First-principles data

| Compound | Symmetry | Method | Result |
|---|---|---|---|
| La2Y3Ir2 | C2/m | r²SCAN | total spin mag. moment incl. SO coupling 0.00 μB per formula unit |
| SrLaNi2Sn4 | Amm2 | r²SCAN | mean imaginary part of the interband dielectric function from 800 to 2500 nm 23 |